We ran HSE06+D3 on titanium(IV) sulfide (P-3m1, No. 164) and found that its theoretical least direct gap is 1.07 eV, its density is 3.47 g/cm³ and its energy above competing phases is -26 meV/atom. When it is measured, the density is 3.22 g/cm³ (293 K).

When LiSb3O8 (P21/c) is calculated with HSE06 hybrid DFT, the theoretical least direct gap is 3.04 eV, the theoretical band gap with spin-orbit coupling is 3.05 eV and the theoretical least direct gap with spin-orbit coupling is 3.05 eV.

When CeAgVO5 (C2/c) is calculated with HSE06 hybrid DFT, the theoretical least direct gap is 3.31 eV, the theoretical band gap with spin-orbit coupling is 3.09 eV and the theoretical least direct gap with spin-orbit coupling is 3.17 eV.

We ran HSE06 hybrid DFT on ordered K<sub>0.75</sub>Na<sub>0.25</sub>Br (Cmmm, No. 65) and found that its theoretical least direct gap is 5.53 eV, its theoretical band gap with spin-orbit coupling is 5.35 eV and its theoretical least direct gap with spin-orbit coupling is 5.35 eV.